Formula & Symmetry & Method & Result & experiment \\
\hline
trigonal SnZnBaF$_6$ & P3, trigonal & r2SCAN meta-GGA & modulus of rigidity (G) 22.6 GPa; Young's modulus of elasticity 58.7 GPa; transverse contraction ratio 0.30; density ρ 5.37 g cm⁻³; incompressibility K 47.4 GPa; universal anisotropy index A^U 0.29 & - \\
monoclinic LaNbP$_2$O$_{12}$S & Cc, monoclinic & r2SCAN meta-GGA & modulus of rigidity (G) 25.5 GPa; Young's modulus of elasticity 67.2 GPa; transverse contraction ratio 0.32; density ρ 3.19 g cm⁻³; incompressibility K 61.9 GPa; universal anisotropy index A^U 3.8 & - \\
orthorhombic RuLaSi$_3$ & Cmmm, orthorhombic & r2SCAN meta-GGA & modulus of rigidity (G) 50 GPa; Young's modulus of elasticity 131 GPa & - \\
tetragonal Zr$_2$SiSb$_3$ & P$\bar{4}$m2, tetragonal & r2SCAN meta-GGA & modulus of rigidity (G) 62 GPa; Young's modulus of elasticity 154 GPa & - \\
orthorhombic AuLu$_2$ & Pnma, orthorhombic & r2SCAN meta-GGA & modulus of rigidity (G) 33.5 GPa; Young's modulus of elasticity 88.3 GPa; transverse contraction ratio 0.32; density ρ 12.5 g cm⁻³; incompressibility K 79.3 GPa; universal anisotropy index A^U 0.49 & - \\
rhombohedral Sr$_2$SeS & R$\bar{3}$m, rhombohedral & r2SCAN+rVV10 & modulus of rigidity (G) 33.3 GPa; Young's modulus of elasticity 81.9 GPa; transverse contraction ratio 0.23; density ρ 4.13 g cm⁻³; incompressibility K 50.3 GPa; universal anisotropy index A^U 0.61 & - \\
monoclinic Cu$_3$Pd$_2$La$_2$ & C2/m, monoclinic & r2SCAN meta-GGA & modulus of rigidity (G) 23.1 GPa; Young's modulus of elasticity 62.8 GPa; transverse contraction ratio 0.36; density ρ 8.03 g cm⁻³; incompressibility K 68.9 GPa; universal anisotropy index A^U 1.3 & - \\
PdGeTe3 & C2/m & r2SCAN+rVV10 & modulus of rigidity (G) 13.6 GPa; Young's modulus of elasticity 34.4 GPa; transverse contraction ratio 0.27; density ρ 6.18 g cm⁻³; incompressibility K 21.2 GPa; universal anisotropy index A^U 2.5 & - \\
CuMnAsO6 & P-31c & r2SCAN+U & modulus of rigidity (G) 89.7 GPa; Young's modulus of elasticity 230 GPa; transverse contraction ratio 0.28; density ρ 5.65 g cm⁻³; incompressibility K 172 GPa; universal anisotropy index A^U 0.52 & - \\
orthorhombic BeZr$_3$O & Cmcm, orthorhombic & r2SCAN meta-GGA & modulus of rigidity (G) 80 GPa; Young's modulus of elasticity 201 GPa & - \\
orthorhombic BeSeO$_4$ & C222$_1$, orthorhombic & r2SCAN+rVV10 & modulus of rigidity (G) 37 GPa; Young's modulus of elasticity 81 GPa & - \\
hexagonal Ni$_5$Ce & P6/mmm, hexagonal & r2SCAN meta-GGA & modulus of rigidity (G) 71.5 GPa; Young's modulus of elasticity 187 GPa; transverse contraction ratio 0.31; density ρ 8.96 g cm⁻³; incompressibility K 162 GPa; universal anisotropy index A^U 0.17 & density = 8.75 g/cm³ (CaCu5 type, X-ray density from lattice constants) \\
orthorhombic Zn$_3$Au$_2$CuHfSc$_2$ & Amm2, orthorhombic & r2SCAN meta-GGA & modulus of rigidity (G) 38.2 GPa; Young's modulus of elasticity 103 GPa; transverse contraction ratio 0.35; density ρ 9.85 g cm⁻³; incompressibility K 117 GPa; universal anisotropy index A^U 2.5 & - \\
hexagonal Mg$_5$Ba & P6/mmm, hexagonal & r2SCAN meta-GGA & modulus of rigidity (G) 20.0 GPa; Young's modulus of elasticity 48.7 GPa; transverse contraction ratio 0.22; density ρ 2.45 g cm⁻³; incompressibility K 28.9 GPa; universal anisotropy index A^U 0.30 & - \\
orthorhombic CdS$_2$O$_4$As$_2$F$_{12}$ & Fdd2, orthorhombic & r2SCAN meta-GGA & modulus of rigidity (G) 9.9 GPa; Young's modulus of elasticity 24.8 GPa; transverse contraction ratio 0.25; density ρ 3.58 g cm⁻³; incompressibility K 15.7 GPa; universal anisotropy index A^U 0.64 & - \\
orthorhombic Y$_2$GeO$_5$ & Pnma, orthorhombic & r2SCAN meta-GGA & modulus of rigidity (G) 78.2 GPa; Young's modulus of elasticity 200 GPa; transverse contraction ratio 0.28; density ρ 5.25 g cm⁻³; incompressibility K 151 GPa; universal anisotropy index A^U 0.23 & Y2GeO5 (phase not stated): density = 4.83 g/cm³ \\